First-principles data

Formula	Symmetry	Case	Theory	Remark	Result	experiment
Ir₃Cr	Pm-3m, #221	-	PBEsol+DMFT	-	electronic heat capacity coefficient γ 17.588 mJ/(mol K²)	-
L12 Co₃Ta	Pm-3m, #221	shear strain of +2.25% between the [001] and [110] directions	PBEsol+DMFT	-	electronic heat capacity coefficient γ 11.616 mJ/(mol K²)	-
Eu₄As₂O	I4/mmm, #139	-	r²SCAN+rVV10	-	vibrational entropy (50 K) 56.7 J/(mol K); vibrational entropy (100 K) 135.1 J/(mol K); vibrational entropy (200 K) 238.0 J/(mol K); vibrational entropy (298 K) 303.1 J/(mol K); vibrational entropy (600 K) 422.8 J/(mol K); vibrational entropy (1000 K) 511.0 J/(mol K)	-
Mg₄YCa₅	Pmmm, #47	-	r2SCAN	-	energy above hull 56 meV/atom; cohesive energy 2.16 eV/atom; states at Fermi level 0.82 per eV per atom; unenhanced Sommerfeld coefficient 19.3 mJ/(mol K²); density 1.97 g/cm³	-
cubic perovskite NbSrO₃	-	ε_biax = +0.8% in the (111) plane	PBEsol+DMFT	-	electronic heat capacity coefficient γ 4.260 mJ/(mol K²)	-
Ga₂Cu₂La	P4/nmm, #129	-	r2SCAN	-	energy above hull 14 meV/atom; cohesive energy 3.96 eV/atom; states at Fermi level 0.58 per eV per atom; unenhanced Sommerfeld coefficient 6.80 mJ/(mol K²); density 7.35 g/cm³	-
Sc5TiZn6	Immm	-	PBEsol+DMFT	doubtful: the result may owe much to the strain of another method's geometry	electronic heat capacity coefficient γ 46.10 mJ/(mol K²)	-
NbTaC₂	P-6m2, #187	5 GPa	PBEsol+DMFT	-	electronic heat capacity coefficient γ 3.440 mJ/(mol K²)	-
V5Rh4Ir	P4/mmm	-	r2SCAN	-	energy above hull 51 meV/atom; cohesive energy 5.66 eV/atom; states at Fermi level 0.96 per eV per atom; unenhanced Sommerfeld coefficient 22.7 mJ/(mol K²); density 10.55 g/cm³; formation energy with spin-orbit coupling -0.431 eV/atom	-
Zn₅Ti	Immm, #71	-	r2SCAN	-	energy above hull 61 meV/atom; cohesive energy 2.11 eV/atom; states at Fermi level 0.46 per eV per atom; unenhanced Sommerfeld coefficient 6.54 mJ/(mol K²); density 6.98 g/cm³	-
Nb2CrFe	P4/mmm	-	r2SCAN	-	energy above hull 113 meV/atom; cohesive energy 5.16 eV/atom; states at Fermi level 0.73 per eV per atom; unenhanced Sommerfeld coefficient 6.84 mJ/(mol K²); density 8.30 g/cm³	-
MoSi	P4/nmm, #129	-	PET-OMAD-S (machine-learned potential)	-	lowest optical phonon at the zone centre (negative if imaginary) 207.1 cm⁻¹; mean linear thermal expansion coefficient at 300 K 7.040 10⁻⁶/K; thermal expansion coefficient across the c axis at 300 K 6.402 10⁻⁶/K; thermal expansion coefficient along the c axis at 300 K 8.316 10⁻⁶/K; mean Grüneisen parameter at 300 K 1.666; heat capacity at constant pressure at 300 K 44.40 J/(mol K)	-
Au₅PtBa₆	Cmmm, #65	-	r2SCAN	-	energy above hull 32 meV/atom; cohesive energy 3.69 eV/atom; states at Fermi level 0.75 per eV per atom; unenhanced Sommerfeld coefficient 21.2 mJ/(mol K²); density 8.95 g/cm³; formation energy with spin-orbit coupling -0.753 eV/atom	-
AgLaSrSe₃	Pnma, #62	-	r²SCAN+rVV10	-	isochoric heat capacity (50 K) 69.6 J/(mol K); isochoric heat capacity (100 K) 118.2 J/(mol K); isochoric heat capacity (200 K) 140.4 J/(mol K); isochoric heat capacity (298 K) 145.2 J/(mol K); isochoric heat capacity (600 K) 148.8 J/(mol K); isochoric heat capacity (1000 K) 149.4 J/(mol K)	-
BiPO₄ (bismuth phosphate)	I4₁/a, #88	-	PBEsol	-	lowest optical phonon at the zone centre (negative if imaginary) 80.81 cm⁻¹; mean linear thermal expansion coefficient at 300 K 9.985 10⁻⁶/K; mean Grüneisen parameter at 300 K 1.798; heat capacity at constant pressure at 300 K 106.14 J/(mol K); entropy at 298.15 K 115.56 J/(mol K)	BiPO4 (monoclinic, P21/c): standard entropy 123 J/(mol K)
LaIrSn	P-62m	-	r2SCAN	-	energy above hull 0.0 meV/atom; cohesive energy 5.66 eV/atom; states at Fermi level 0.70 per eV per atom; unenhanced Sommerfeld coefficient 4.98 mJ/(mol K²); density 10.8 g/cm³; formation energy with spin-orbit coupling -0.870 eV/atom	-
Tl2BeF4	Pnma	-	r2SCAN	-	isochoric heat capacity (50 K) 74.2 J/(mol K); isochoric heat capacity (100 K) 102.2 J/(mol K); isochoric heat capacity (200 K) 130.2 J/(mol K); isochoric heat capacity (298 K) 146.3 J/(mol K); isochoric heat capacity (600 K) 165.2 J/(mol K); isochoric heat capacity (1000 K) 170.8 J/(mol K)	-
Zn₂SrBaSi₂	P-3m1, #164	-	r2SCAN	-	energy above hull 0.0 meV/atom; cohesive energy 3.18 eV/atom; states at Fermi level 0.21 per eV per atom; unenhanced Sommerfeld coefficient 3.00 mJ/(mol K²); density 4.50 g/cm³	-
AlGa₄Cu₃V₁₂N₄	R3, #146	-	r²SCAN, harmonic	-	ratio of the lowest phonon gap's upper edge to its lower (1 if there is no gap) by r2SCAN 1.06; zero-point energy by r2SCAN 55.0 meV per atom; vibrational entropy at 298 K by r2SCAN 506 J/(mol K)	-
Zn₃Au₁₂Cr	P4/mmm, #123	-	r2SCAN	-	energy above hull 31 meV/atom; cohesive energy 3.16 eV/atom; states at Fermi level 0.32 per eV per atom; unenhanced Sommerfeld coefficient 11.8 mJ/(mol K²); density 16.17 g/cm³; formation energy with spin-orbit coupling -0.113 eV/atom	-
amorphous Al₀.₆₁Zr₀.₃₂Nb₀.₀₇O₁.₇₃	-	-	r²SCAN+rVV10	a learned potential made the glass	vibrational entropy at 300 K 1.85 k_B per atom; zero-point energy 81.7 meV/atom	-
Cu₅PtPd₆	P2/m, #10	-	r2SCAN	-	energy above hull 20 meV/atom; cohesive energy 4.24 eV/atom; states at Fermi level 0.66 per eV per atom; unenhanced Sommerfeld coefficient 18.6 mJ/(mol K²); density 11.69 g/cm³; formation energy with spin-orbit coupling -0.096 eV/atom	-
SnIrGe	F-43m, #216	-	r2SCAN	-	energy above hull 81 meV/atom; cohesive energy 4.96 eV/atom; states at Fermi level 0.44 per eV per atom; unenhanced Sommerfeld coefficient 3.09 mJ/(mol K²); density 10.88 g/cm³; formation energy with spin-orbit coupling -0.190 eV/atom	-
brannerite-type CdV2O6	C2/m	-	r2SCAN	-	vibrational entropy (50 K) 12.6 J/(mol K); vibrational entropy (100 K) 45.0 J/(mol K); vibrational entropy (200 K) 114.3 J/(mol K); vibrational entropy (298 K) 173.7 J/(mol K); vibrational entropy (600 K) 305.1 J/(mol K); vibrational entropy (1000 K) 413.1 J/(mol K)	-
VNaO₂F₂	P2₁, #4	-	r2SCAN	-	isochoric heat capacity (50 K) 21.6 J/(mol K); isochoric heat capacity (100 K) 55.8 J/(mol K); isochoric heat capacity (200 K) 97.8 J/(mol K); isochoric heat capacity (298 K) 117.6 J/(mol K); isochoric heat capacity (600 K) 138.6 J/(mol K); isochoric heat capacity (1000 K) 145.2 J/(mol K)	-
MoVN₂(11-20) slab	P-6m2, #187	7.0 Å slab	PBEsol+DMFT	-	electronic heat capacity coefficient γ 7.732 mJ/(mol K²)	-
La₆SeS₅	C2/m, #12	-	r²SCAN+rVV10	-	energy above hull 4 meV/atom; cohesive energy 6.05 eV/atom; states at Fermi level 0.58 per eV per atom; unenhanced Sommerfeld coefficient 16.3 mJ/(mol K²); density 5.77 g/cm³	-
Ba5SrZn6	Cmmm	-	r2SCAN	-	energy above hull 37 meV/atom; cohesive energy 1.89 eV/atom; states at Fermi level 0.68 per eV per atom; unenhanced Sommerfeld coefficient 19.2 mJ/(mol K²); density 4.87 g/cm³	-
RuNbO4	P-421m	-	PBEsol+DMFT	-	electronic heat capacity coefficient γ 12.756 mJ/(mol K²)	-
SrTa₂O₆ (strontium metatantalate)	C2/m, #12	-	r2SCAN	-	isochoric heat capacity (50 K) 33.3 J/(mol K); isochoric heat capacity (100 K) 80.1 J/(mol K); isochoric heat capacity (200 K) 138.6 J/(mol K); isochoric heat capacity (298 K) 170.1 J/(mol K); isochoric heat capacity (600 K) 206.1 J/(mol K); isochoric heat capacity (1000 K) 217.8 J/(mol K)	-
Nb₈K₃O₂₁	P6₃/mcm, #193	-	r2SCAN	-	energy above hull 0.0 meV/atom; cohesive energy 6.39 eV/atom; states at Fermi level 0.18 per eV per atom; unenhanced Sommerfeld coefficient 13.4 mJ/(mol K²); density 4.52 g/cm³	-
PdBi phase	-	-	r2SCAN	-	volume change on forming from the elements -12.57 %; heat of formation -58.98 kJ/mol; energy above competing phases -14.74 kJ/mol; Young's modulus 72.000 GPa; bulk modulus 99.2 GPa; shear modulus 26.1 GPa	-